Simulation summary

L12 Pd₃Lu; PBE0; volume of the conventional unit cell (Z = 1): 67.16 Å³
In3AlAsSb3 (space group R3m); r2SCAN; volume of the conventional unit cell (hexagonal axes): 768.6 Å³; number of atoms in the cell: 24
rhombohedral CrCdSe₂ (space group R3m); PET-OMat-S (machine-learned potential); volume of the conventional unit cell (hexagonal axes): 324.3 Å³; number of formula units Z: 3
cubic Rh₂HgS₄ (space group Fd3̄m); r2SCAN; volume of the conventional unit cell: 1065 Å³; number of atoms in the cell: 56; volume per atom: 19.02 Å³
rhombohedral Zr₃Te₂S (space group R32); PBE; volume of the conventional unit cell (hexagonal axes, 18 atoms): 400.2 Å³
tetragonal V₂BiLuO₈ (space group I4̄m2); PBEsol; volume of the conventional unit cell: 323.2 Å³; number of formula units Z: 2
Zr2SiN (space group R-3m); r2SCAN; volume of the conventional unit cell (hexagonal axes, Z = 3): 188.1 Å³
cubic BaCsH₃ (space group Pm3̄m); LAK; volume of the conventional unit cell: 140.0 Å³; number of formula units Z: 1; volume per atom: 27.99 Å³
BiS2 (space group P21/c); r2SCAN+rVV10; volume of the conventional unit cell (12 atoms): 283.4 Å³
HP3-SiS₂; HSE06; volume of the conventional unit cell: 271.2 Å³; number of formula units Z: 4
BaSrZrO4 (space group P-1); r2SCAN; volume of the conventional unit cell: 902.2 Å³; number of formula units Z: 8
cubic RhV₆Si (space group Pm3̄); LDA; volume of the conventional unit cell (Z = 1): 100.4 Å³; volume per atom: 12.55 Å³
trigonal Pb₃F₄Br₂ (space group P3̄m1); HSE06; volume of the conventional unit cell: 218.9 Å³; number of atoms in the cell: 9
tetragonal ordered PbZr₀.₇₅Ti₀.₂₅O₃ (space group I4mm); r2SCAN; volume of the conventional unit cell: 568.4 Å³; number of atoms in the cell: 40
wolframite-type MgMoO4 (space group P2/c); r2SCAN+rVV10; volume of the conventional unit cell (Z = 2): 129.3 Å³; volume per atom: 10.78 Å³
tetragonal Bi₂GaCa (space group P4/mmm); r2SCAN+rVV10; volume of the conventional unit cell (Z = 1): 109.2 Å³
hexagonal NiCsCl₃ (space group P6₃/mmc); PBEsol; volume of the conventional unit cell: 255.3 Å³; number of formula units Z: 2
triclinic HfAu₂Cs₂Se₃S (space group P1); OFR2; volume of the conventional unit cell (9 atoms): 263.6 Å³
rhombohedral Al₂MgS₄ (space group R3̄m); r2SCAN+rVV10; volume of the conventional unit cell (hexagonal axes, Z = 3): 430.5 Å³
tetragonal MnLiPO₄ (space group I4̄); r2SCAN+U; volume of the conventional unit cell: 175.3 Å³; number of atoms in the cell: 14
orthorhombic CrP (space group Cmcm); PET-OMat-S (machine-learned potential); volume of the conventional unit cell (Z = 4): 95.10 Å³
orthorhombic ordered CdS₀.₂Te₀.₈ (space group Imm2); r2SCAN; volume of the conventional unit cell (20 atoms): 660.5 Å³
cubic Co₄MgCa (space group F4̄3m); r2SCAN-L; volume of the conventional unit cell (24 atoms): 344.4 Å³; volume per atom: 14.35 Å³
Ti2PdPtZn2In2 (space group P-4m2); r2SCAN; volume of the conventional unit cell: 131.5 Å³; number of atoms in the cell: 8